ordered Cd₀.₆₂₅Hg₀.₃₇₅S [P3m1], P3m1 chemical order, 25% hetero-pairs by r2SCAN -> calculated smallest direct gap 0.643 eV
intermetallic CaLa₃Ir [P1̄] by r2SCAN -> EFG Vzz (Ca) -3.34 ×10²¹ V/m², absolute value of the nuclear quadrupole coupling constant of calcium 3.29 MHz, maximum calcium nuclear quadrupole resonance (NQR) frequency 0.680 MHz
sodium silver calcium fluoride NaAgCaF₄ [Imma] by r2SCAN -> energy above the hull (EAH) 87 meV atom⁻¹, atomization energy per atom 4.27 eV atom⁻¹, crystal density 3.70 g cm⁻³
CaFe6Al6 [Immm] by r2SCAN -> logarithmic derivative of the magnetic moment with respect to volume 1.23, bulk modulus B 114 GPa
iron ruthenium boride FeRu₂B [P6̄m2] by r2SCAN -> enthalpy of formation 0.00 eV atom⁻¹
calcium cerium platinum arsenide CaCePt₂As₂ [P3̄m1] by r2SCAN -> ⟨ε2^inter⟩ (800–2500 nm) 23
Hf₃Te₂(001) covered by Na(100) by r2SCAN+rVV10 -> work of separation 0.544 J m⁻², minimum interfacial distance 3.13 Å, ΔΦ (Na relative to Hf₃Te₂) -1.45 eV
Ag1 Ba2 O6 Sb1 [I4/m] by HSE06 + SOC -> intrinsic carrier concentration ni at T = 900 K 1.4e+16 cm⁻³
LuNiSb(110) covered by Ag(111) by r2SCAN+rVV10 -> minimum interfacial distance 2.63 Å, interfacial dipole energy 0.674 eV
ordered Sc₀.₅Al₀.₅N [R3m] by PBEsol -> softest optical mode frequency at q = 0 (negative if unstable) 161.6 cm⁻¹, mean κ_lat (T = 300 K) 77.81 W/m·K, phonon thermal conductivity perpendicular to the c-axis at room temperature 91.11 W/m·K, c-axis lattice thermal conductivity at room temperature 51.22 W/m·K, lattice thermal conductivity (κxx + κyy + κzz)/3 at room temperature with one isotope per element 77.87 W/m·K
Ba4CuN3 [P-1] by r2SCAN -> net magnetic moment μ 0.00 μ_B/atom
cesium thallium tin bromide Cs₂TlSn₂Br₇ [I4/mmm] by r2SCAN+rVV10 shifted to the HSE06 gap -> RI at 589 nm (polarization ⊥ c) 2.66, refractive index n in the crystallographic c direction at λ = 589 nm 2.35